DFT results

crystal, symmetry, case, functional, ΔHf of the defect at EF = E_VBM + Eg/2 in its most favorable growth limit [eV], interstitial formation energy at mid-gap (elemental reference) [eV]
Ag2ZnIn2S5, "Cm, no. 8", N(i) defect, "the study of a defect (r²SCAN, against HSE06's band edges)", 3.69, 2.66